Calculated properties

With r2SCAN+rVV10, we obtain for AgBO<sub>2</sub> (space group C2/c, monoclinic) a unit cell volume (16 atoms) of 191.0 Å³.